{"compound": "MgTe", "space_group": "Fm-3m", "method": "HSE06+D3", "crystal density [g/cm³]": 4.943, "mean nearest-neighbor separation [Å]": 2.944, "a [Å]": 5.888, "shortest interatomic distance involving Mg [Å]": 2.944, "measured": "MgTe (wurtzite, P63mc): density 3.85 g/cm³"}
{"compound": "TbAg2In", "space_group": "Fm-3m", "method": "r2SCAN", "real relative permittivity (n² − k²) at 633 nm": 1.3, "imaginary part of the relative permittivity at 633 nm": 22}
{"compound": "MgCdSi2As4", "space_group": "I-4", "method": "r2SCAN", "effective mass of electrons [mₑ]": 0.32}
{"compound": "Cd6TiO8", "space_group": "Fm-3m", "method": "PBEsol", "remark": "without LO-TO splitting", "highest optical phonon frequency at Γ [1/cm]": 563}